DFT results

TiSrGeO5 in P21/c, no. 14 was studied in r2SCAN, where its mean net atomic charge of Sr from Bader analysis equals 1.66 e, its mean net atomic charge of Ti from Bader analysis equals 2.38 e, its mean net atomic charge of Ge from Bader analysis equals 2.45 e and its mean net atomic charge of O from Bader analysis equals -1.30 e.
Within r2SCAN, ordered ZnGeAs0.5P1.5 in C2, no. 5 (at T = 300 K) is found to have a frequency ω at which the normalized cumulative κL of 100 nm grains reaches 50% of 75 cm^-1 and a frequency ω at which the normalized cumulative κL of 100 nm grains reaches 90% of 160 cm^-1.
Within HSE06+D3, PSeF3 in Pmn21, no. 31 (8 GPa) is found to have an electron band mass of 0.60 m₀.
Fe2UGe2 in I4/mmm, no. 139 was studied in r2SCAN, where its maximum phonon frequency equals 285 cm^-1, its average phonon wavenumber equals 159 cm^-1, its ΘD from the first moment of the phonon DOS equals 305 K, its width of the widest forbidden frequency range between phonon bands equals 0 cm^-1, its ZPE equals 29.6 meV per atom and its constant-volume specific heat capacity at 298 K equals 0.237 kJ/(kg K).
Within r²SCAN+rVV10, ordered In0.5Al0.5Sb in P-4m2, no. 115 is found to have a volume of 31.8 Å^3/atom.
Within r2SCAN, CuZn2Ga in P4/mmm is found to have a worst-axis resistivity scaling figure of merit ρ0 × λ of 13.2 ×10⁻¹⁶ Ω m².
Ba2InSbTe5 in Cmc21 was studied in r²SCAN+rVV10 shifted to the HSE06 gap, where its calculated E_onset − Eg equals 0.47 eV, its photon energy at which the direct absorption coefficient reaches 10 μm⁻¹ equals 2.16 eV, its absorption coefficient at 589 nm from direct transitions equals 7.9 per μm and its η_max of an ideal 0.5 μm thick solar cell (direct transitions only) equals 19.7 %.
Within MACE-MPA-0 (machine-learned potential), WTiO5 in Amm2, no. 38 is found to have a volume of 13.6 Å^3/atom.